DFT results

Q: What does EAM (force field) give for Heusler TiNi₂Al (remark: without LO-TO splitting)?
A: The top zone-centre optical mode is 261 cm^-1.

Q: What does DFT-HSE06 give for Zr₂AuAg [Cmmm, no. 65] (remark: doubtful: it relaxed to a cell whose proportions differ from the given one's by over 8%; without LO-TO splitting)?
A: The top zone-centre optical mode is 218 cm^-1.

Q: What does SevenNet-l3i5 (machine-learned potential) give for InGa₄Sb₅ [I4̄m2, no. 119] (remark: without LO-TO splitting)?
A: The top zone-centre optical mode is 181 cm^-1.

Task: estimate the DFT-PBEsol result for InAl₁₁O₁₇ [P6₃/mmc, no. 194] (remark: without LO-TO splitting).
Answer: top zone-centre optical mode 1029 cm^-1

Task: estimate the DFT-PBEsol result for Ta₄WMoPt₂ [Amm2, no. 38] (remark: without LO-TO splitting).
Answer: top zone-centre optical mode 222 cm^-1

Task: estimate the DFT-r2SCAN result for Ba₂Ca₂Cu₃HgO₈ [P4/mmm, no. 123] (remark: without LO-TO splitting).
Answer: top zone-centre optical mode 638 cm^-1

Task: estimate the DFT-r2SCAN result for beta-BaP₂O₆ (remark: without LO-TO splitting).
Answer: top zone-centre optical mode 1334 cm^-1

Task: estimate the DFT-PBEsol result for α-NaFeO2-type SrHfN₂ (remark: without LO-TO splitting).
Answer: top zone-centre optical mode 604 cm^-1

Task: estimate the PET-MAD-S 1.6 (machine-learned potential) result for GaAl₂PSb₂ [Imm2, no. 44] (remark: without LO-TO splitting).
Answer: top zone-centre optical mode 412 cm^-1

Task: estimate the DFT-PBEsol result for Ti2Te [P63/mmc] (remark: without LO-TO splitting).
Answer: top zone-centre optical mode 321 cm^-1

Q: What does HSE06+D3 give for InGa₃Te₃S [P3m1, no. 156] (P = 2 GPa) (remark: without LO-TO splitting)?
A: The top zone-centre optical mode is 303 cm^-1.

Q: What does PET-OMat-S (machine-learned potential) give for GePb2Te3 [P-3m1] (remark: without LO-TO splitting)?
A: The top zone-centre optical mode is 137 cm^-1.